First-principles data

formula	symmetry	functional	result
Fe7CoN2	I4/mmm	PET-OMat-S (machine-learned potential)	volume of the conventional unit cell 213.4 Å³; number of formula units Z 2; volume per atom 10.67 Å³
alpha-cesium tin iodide	-	PBE+D3	volume of the unit cell 246.2 Å³; number of formula units Z 1; volume per atom 49.24 Å³
cobalt monogermanide (CoGe)	P6/mmm	GGA-PBEsol	cell volume V 80.10 Å³; number of formula units Z 3
ZrAl₈	I4/mmm	LDA	conventional cell volume 292.3 Å³; number of formula units Z 2; volume per atom 16.24 Å³
VNb₂	P3̄m1	optB88-vdW	volume of the unit cell (Z = 1) 49.85 Å³
Y₂Sc₂InN₅	Cm	MACE-MPA-0 (machine-learned potential)	volume of the conventional unit cell 262.6 Å³; number of formula units Z 2
IrSb2	P21/c	r²SCAN	unit cell volume 268.4 Å³; number of formula units Z 4; volume per atom 22.37 Å³
Rb₂PdS₂	Immm	r2SCAN+rVV10	unit cell volume 258.6 Å³; number of atoms in the cell 10
ordered In₀.₅Al₀.₅N	P3m1	GGA-PBEsol	volume of the conventional unit cell 51.61 Å³; number of atoms in the cell 4; volume per atom 12.90 Å³
CoNiSi	Pnma	r²SCAN	volume of the unit cell (Z = 4) 126.0 Å³
Hf₂ZrSnSi₄O₁₆	P4̄m2	GGA-PBEsol	unit cell volume 258.4 Å³; number of formula units Z 1
Zn3Sn2Se2Te3	C2/m	GGA-PBEsol	volume of the conventional unit cell 484.2 Å³; number of formula units Z 2
Li₃YbSb₂	P3̄m1	r²SCAN	cell volume 128.2 Å³; number of formula units Z 1; volume per atom 21.37 Å³
Cs₂PaNpSe₄	P2/m	r2SCAN+rVV10	unit cell volume 263.7 Å³; number of atoms in the cell 8
HfMo₅N₆	P6̄m2	PET-MAD-S 1.6 (machine-learned potential)	unit-cell volume 122.8 Å³; number of formula units Z 1
Bi(AsF₆)F₂	P2₁/m	r2SCAN+rVV10	unit cell volume 271.8 Å³; number of atoms in the cell 20